First-principles data

Crystal & Space group & Case & Theory & Remark & Result \\
\hline
NaBC$_6$H$_3$F$_5$ & P2$_1$, monoclinic & (001)-oriented surface, terminated by F over F and C & r2SCAN+rVV10 & - & outer atoms move out from slab middle (F) 0.04 Å \\
C$_{12}$H$_{13}$BNF & P1, triclinic & - & r2SCAN+D4 & - & magnetic moment 0.00 μB/atom \\
Au$_8$In$_3$Sn & Cm, monoclinic & - & r2SCAN meta-GGA & - & shear modulus 11.8 GPa; Young's modulus 33.8 GPa; Poisson ratio 0.43; density 13.1 g/cm³; hydrostatic bulk modulus 79.8 GPa; universal anisotropy index 3.4 \\
As$_2$GaNi$_7$ & I4/mmm, tetragonal & (100)-oriented surface, 7.2 Å film & r2SCAN meta-GGA & doubtful: the cells may differ in a second way, such as a distortion that only some of them made, so their differences needn't come from the stated change & surface energy 1.56 J/m2 \\